DFT results

Compound  Symmetry  System  Functional  Absorption edge at α = 10 μm⁻¹ [eV]  Reflectance (589 nm) [%]  Index of refraction at 589 nm  Im(ñ) at 589 nm  Index of refraction at 193 nm  Im(ñ) at 193 nm
CS$_2$ (carbon disulfide)  Cmce, orthorhombic  -2.4% biaxial strain in the (001) plane  CAM-B3LYP  7.135  8.797  1.843  0.000  2.492  0.000